Q: What does r2SCAN with HSE06 band edges give for interstitial H in Ge2ON2 in Cmc21 (in the growth that favours it most)?
A: The defect formation energy of the +1 charge state for E_F at the valence band edge is -1.80 eV and the defect formation energy of the -1 charge state for E_F at the valence band edge is 5.64 eV.

Q: What does r2SCAN with HSE06 band edges give for substitutional antimony on the germanium site (SbGe) in wurtzite-derived MgGeN2 (Δμ at the growth limit of lowest defect ΔH_f)?
A: The defect formation energy of the +1 charge state for E_F at the valence band edge is -0.03 eV and the defect formation energy of the -1 charge state for E_F at the valence band edge is 7.34 eV.

Task: estimate the r2SCAN with HSE06 band edges result for substitutional carbon on the nitrogen site (CN) in tetragonal Na2Li(NH2)3 in P4_2/m, No. 84 (Wyck. 8k, frac. coords. 0.2 0.72 0.34, μ_i fixed by coexistence of the crystal's decomposition phases).
Answer: defect formation energy of the +1 charge state for E_F at the valence band edge 0.90 eV, defect formation energy of the 0 charge state for E_F at the valence band edge 2.40 eV and defect formation energy of the -1 charge state for E_F at the valence band edge 5.33 eV

Q: What does r2SCAN with HSE06 band edges give for substitutional lanthanum on the strontium site (LaSr) in monoclinic Sr3B6O11F2 in P2_1, No. 4 (2a (0.45, 0.16, 0.95), allowed μ_i giving the lowest defect ΔH_f)?
A: The defect formation energy of the +1 charge state for E_F at the valence band edge is -3.85 eV, the defect formation energy of the 0 charge state for E_F at the valence band edge is 1.86 eV, the defect formation energy of the -1 charge state for E_F at the valence band edge is 7.78 eV, the defect formation energy of the -2 charge state for E_F at the valence band edge is 15.09 eV and the defect formation energy of the -3 charge state for E_F at the valence band edge is 22.69 eV.